Simulation summary

## Ag₈Ru₈O₂₇ (space group P4̄m2)
r²SCAN+U results
K_0: 148 GPa

## Ag₂CuAl (space group P4mm)
r²SCAN results
resistivity × MFP, worst axis: 11.9 ×10⁻¹⁶ Ω m²

## FeRh3Ga2 (space group P-3m1)
r²SCAN results
main component V_zz of the EFG tensor at Fe: -1.92 ×10²¹ V/m²
quadrupole asymmetry parameter for iron: 0.00
main component V_zz of the EFG tensor at Ga: 0.53 ×10²¹ V/m²
quadrupole asymmetry parameter for gallium: 0.00
absolute value of the nuclear quadrupole coupling constant of gallium: 2.19 MHz
highest NQR transition frequency for Ga: 1.10 MHz

## InAl₂GaBAs₅ (space group Cm), (001)-plane biaxial strain: +3%, cell clamped out of plane
revPBE0 results
calculated band-gap energy: 1.94 eV

## Ca₂MgPuO₆ (space group P2₁/c)
r²SCAN+U results
energy above hull (E_hull): 33 meV atom⁻¹
theoretical density: 5.85 g/cm^3

## wolframite-type NiMoO₄ (111)
r²SCAN+U results
E_surf: 0.75 J/m2

## CoNiZn2 (space group Cmmm)
r²SCAN results
unscreened plasma frequency: 5.10 eV
root-mean-square Fermi velocity: 6.22 ×10⁵ m/s
λ × ρ_0: 13.0 ×10⁻¹⁶ Ω m²
minimum plasma frequency: 4.39 eV
maximum plasma frequency: 6.15 eV
ρλ along the most favorable axis: 9.59 ×10⁻¹⁶ Ω m²

## Tl₄MnSnF₁₂ (space group R3̄m), ε_biax = +1% in the (0001) plane
MACE-MPA-0 (machine-learned potential) results
volume per atom: 20.0 Å³/atom

## TlPbPuBr₆ (space group P3̄1c)
r²SCAN+U results
E_form: -1.46 eV atom⁻¹

## HfIr2Zn (space group Fm-3m)
r²SCAN results
volume per atom: 15.4 Å³/atom

## FeGaAl (space group Cm)
r²SCAN results
E_form: -0.08 eV atom⁻¹

## Rh₂PdSb (space group I4/mmm)
r²SCAN results
volume-specific absorption cross-section σ_abs/V of a small sphere in H₂O (400–700 nm): 17 μm²/μm³
volume-specific absorption cross-section σ_abs/V of a small sphere in H₂O (700–1350 nm): 4.3 μm²/μm³

## Ti2RhSi2 (space group P4/mbm)
GGA-PBEsol results
remark: without LO-TO splitting
highest Γ-point phonon frequency: 465 1/cm

## Na₃HfF₇ (space group Cm)
r²SCAN results
average atomic basin volume of sodium from Bader analysis: 8.5 Å^3
average atomic basin volume of hafnium from Bader analysis: 9.6 Å^3
average atomic basin volume of fluorine from Bader analysis: 15.8 Å^3

## Sr₂TmNbO₆ (space group Imm2), inner-shell 3d5/2 electrons of Nb atoms
HSE results
binding energy E_B (E_VBM = 0): 203.14 eV

## Y2Se3 (space group P21/m)
r²SCAN+rVV10 results
electron mass parallel to the b-axis: 0.33 m_e
electron effective mass m_e* at 13° from a: 1.5 m_e
electron effective mass m_e* at 13° from the (001) normal: 6.8 m_e

## MnPd₂Cu (space group P4/mmm)
r²SCAN results
real part ε_1 of the complex permittivity for 633 nm light: 1.3
ε_2 at 633 nm: 29

## TaSi₂CGe₂ (space group Imm2)
GGA-PBEsol results
volume per atom: 17.5 Å³/atom

## AgZnInSe3 (space group Cm), Br on Se's site
a hydrogen-like model (on r²SCAN+rVV10's band mass) results
remark: a hydrogen-like estimate
ionisation energy of the defect's deepest level with respect to the closer band edge: 0.01 eV
donor transition level of the dopant below the conduction-band minimum: 0.01 eV

## C₁₄H₁₁F₂N₃S (space group P1̄)
r²SCAN+rVV10 results
calculated band-gap energy: 3.50 eV

## CaCo₃Rh₃As₄ (space group P6̄m2)
r²SCAN results
resistivity × MFP, worst axis: 48.2 ×10⁻¹⁶ Ω m²

## Nb₅GaSn₂ (space group I4/mcm), isolated Si solute atom
r²SCAN results
remark: it replaces Ga; with a chemical potential of -0.94 eV for the replaced atom
solution enthalpy referenced to the pure solute element: -1.62 eV

## AgCuAl2Se4 (space group I-42m), (001) surface
r²SCAN results
E_surf: 0.34 J/m2

## Na₂CS₃ (space group C2/c), hole transport
r²SCAN + SOC results
thermopower S with 1e+18 carriers/cm³ at 300 K: 659 μV K⁻¹
thermopower S with 1e+19 carriers/cm³ at 300 K: 461 μV K⁻¹
thermopower S with 1e+20 carriers/cm³ at 300 K: 263 μV K⁻¹
thermopower S with 1e+21 carriers/cm³ at 300 K: 74 μV K⁻¹